r²SCAN+rVV10 run on C11H10Br2O3 (P21) finished: Bader partial charge averaged over C sites = 0.22 e, Bader partial charge averaged over H sites = 0.10 e, Bader partial charge averaged over O sites = -1.14 e, Bader partial charge averaged over Br sites = 0.01 e
r²SCAN+U run on Ni9O10 (P-1) finished: conduction-band density-of-states effective mass = 3.8 m0, effective density of states in the conduction band at room temperature = 1.9e+20 cm⁻³, energy distance to the next-lowest conduction band with the same spin orientation = 0.15 eV, effective hole mass = 2.1 m0, density of states effective mass of holes = 2.5 m0, 300 K effective density of valence-band states NV = 1e+20 cm⁻³
r²SCAN run on Gd₇Rh₃ (P6₃mc) finished: net magnetization = 2.37 T, Fermi-level spin polarization = 49 %
r²SCAN run on silver metagermanate (Ag₂GeO₃) (P2₁2₁2₁) finished: optical dielectric constant = 5.36, ionic part of the relative permittivity = 4.23, optical refractive index = 2.32, Δn = 0.135, R (below Eg) = 0.157, electronic contribution to the polarizability = 12.2 Å³ per formula unit
HSE06+SOC run on K₂Na(NH₂)₃ (P4₂/m), electrons finished: Seebeck coefficient at room temperature and a carrier concentration of 1e+18 cm⁻³ = -400 μV/K, Seebeck coefficient at room temperature and a carrier concentration of 1e+19 cm⁻³ = -209 μV/K, Seebeck coefficient at room temperature and a carrier concentration of 1e+20 cm⁻³ = -68 μV/K
r²SCAN run on MgNi₄Ag (F4̄3m) finished: logarithmic volume derivative of the magnetic moment = 1.83, hydrostatic bulk modulus = 150 GPa
r²SCAN run on Ba₂BiVO₆ (Cmc2₁) finished: electron–LO-phonon coupling constant αe = 4.28, electron polaron binding energy Ep = 190 meV, m*_pol (electron) = 4.0 m0, hole Fröhlich coupling constant = 9.91, effective longitudinal optical phonon frequency = 43 meV
HSE06 run on calcium cyanamide (CaCN₂) (R3̄m), Si atom occupying a N lattice site (SiN) (remark: further charges may be stable) finished: (3+/1+) CTL above the VBM = 1.63 eV, (3+/1+) CTL below the CBM = 3.19 eV, (1+/0) CTL above the VBM = 2.09 eV, (1+/0) CTL below the CBM = 2.73 eV, (0/1−) CTL above the VBM = 2.69 eV, (0/1−) CTL below the CBM = 2.13 eV
LDA run on RuPd₂NiGe₂ (P4̄m2) (remark: doubtful: it includes the strain energy of another functional's geometry) finished: enthalpy of formation = -0.3 eV/atom
r²SCAN+rVV10 with HSE06 band edges run on Ba(110) on AlN(10−10) (wurtzite structure) finished: n-type barrier height = 2.44 eV
HSE06 run on BaAuBi (I4₁md) finished: calculated energy gap including spin-orbit interaction = 0.00 eV
r²SCAN run on PtIn₂/AlGaN₂(0001̄) contact finished: γ_int = 2.02 J/m²
r²SCAN+U run on Mg₂ZnNiO₄ (P2/m) finished: number of electrons in occupied 3d states per Zn atom = 9.9, DOS-weighted average of E − E_VBM over occupied Zn 3d states = -4.48 eV, number of electrons in occupied 3d states per Ni atom = 8.2, DOS-weighted average of E − E_VBM over occupied Ni 3d states = -2.65 eV, number of electrons in occupied 2p states per O atom = 5.4, DOS-weighted average of E − E_VBM over occupied O 2p states = -2.69 eV
r²SCAN run on Ba₄Ag₃In (Pmm2) finished: shear elastic modulus = 9.7 GPa, Young's modulus = 25.5 GPa, Poisson's ratio σ = 0.31, ρ_calc = 5.45 g/cm3, hydrostatic bulk modulus = 22.3 GPa, universal anisotropy index A^U = 0.38
r²SCAN run on GaCu3 (Pm-3m) (remark: without LO-TO splitting) finished: highest optical phonon frequency at Γ = 232 cm^-1
r²SCAN run on Zr₃Ni₆Be₂ (Im3̄m) finished: ρ_calc = 7.42 g/cm3, energy relative to the most stable decomposition products = 7 meV atom⁻¹, E_coh = 5.22 eV/atom, N(EF) = 0.60 per eV per atom